DFT results

Ba1 Bi2 Pt2 in P4/nmm
functional: r2SCAN+rVV10
magnetization M: 0.00 μB per atom

Br7 Ir3 Te1 in P3m1
functional: r2SCAN+rVV10
energy of exfoliation: 15.0 meV/Å^2

In1 S1, two-dimensional crystal, bilayer, parallel stacking, S over S
functional: SevenNet-l3i5+D3(BJ) (machine-learned potential)
interlayer binding energy Eb of the two sheets: 0.180 J m-2

zinc-blende MgSe in F-43m
functional: r2SCAN+rVV10
static εr: 6.6

LiSiBO4 in C2221
functional: r2SCAN
r2SCAN high-frequency relative permittivity: 2.60

Li2AuBi in Cmcm
functional: PBE
E_form: -0.43 eV atom⁻¹

InGaP2 in Pmn21, (110) surface, 7.1 Å film
functional: PBE0@PBE
calculated bandgap: 2.16 eV
experiment: InGaP2 (phase not stated): band gap = 1.83 eV (p-type layer in tandem cell)

SrSbH in P4/nmm
functional: r2SCAN+rVV10
Vzz(Sb): -43.52 10²¹ V/m²
antimony quadrupole asymmetry parameter: 0.00
highest nuclear quadrupole resonance frequency of ¹²¹Sb: 171.4 MHz

rock-salt ScSe, uniaxial ε_[110] = +1.5%, ε⊥ = 0
functional: PBEsol
near-Fermi-level density of states (DOS, window half-width ≈ 0.2 eV): 0.603 states/eV per atom
mean carrier speed at the Fermi energy: 6.537 10⁵ m/s
free-carrier plasma energy averaged over all directions: 6.003 eV
directionally averaged resistivity–mean free path product: 9.531 10⁻¹⁶ Ω m²
strain energy per atom: 2.046 meV/atom
uniaxial stress (tension positive): 2.154 GPa

In2IBr in Amm2
functional: HSEsol
calculated bandgap: 1.26 eV

B1 Ir2 O5 in C2/c
functional: PBEsol
magnetization M: 0.00 μB per atom

rhombohedral Bi2Se3 in R-3m
functional: r2SCAN+rVV10
energy of exfoliation: 18.2 meV/Å^2

FeRu4Si3 in Im-3m
functional: r2SCAN+rVV10
magnetization M: 0.00 μB per atom

ZnCl2 in Pnnm
functional: r2SCAN
ρ: 3.61 g/cc
decomposition energy (negative if stable): 80 meV/atom
E_coh: 2.66 eV atom⁻¹
experiment: ZnCl2 (phase not stated): density = 2.907 g/cm³ (298 K), cohesive energy = 2.67 eV per atom

C6 Fe1 Mn1 N6 in Fm-3m
functional: r2SCAN
magnetization M: 0.21 μB per atom

Zn2FeO3 in Imm2
functional: r2SCAN+U
E_form: -1.58 eV atom⁻¹